r²SCAN predicts that Cu2CdGeSe3S (space group Cm) has a constant-volume temperature coefficient of the bandgap at 300 K of -0.02 meV/K, a band gap ZPR at fixed lattice parameters of -23 meV and an electron-phonon renormalization of the band gap at 300 K (fixed lattice) of -21 meV.
r²SCAN gives chalcopyrite magnesium germanium diarsenide a slope of E_g(T) at 300 K from lattice expansion alone of -0.11 meV/K, a band gap shift due to zero-point lattice expansion of -30 meV and a band gap shift at 300 K due to zero-point and thermal lattice expansion of -46 meV.
r²SCAN gives wurtzite-stannite Cu₂HgGeS₄ (space group #31) a slope of E_g(T) at 300 K from lattice expansion alone of -0.14 meV/K, a band gap shift due to zero-point lattice expansion of -26 meV and a band gap shift at 300 K due to zero-point and thermal lattice expansion of -54 meV.